First-principles data

RPA on RPBE's orbitals, for r2SCAN's lowest face predicts that Hf2Zn (I4/mmm) has a surface energy by the RPA of 1.82 J/m².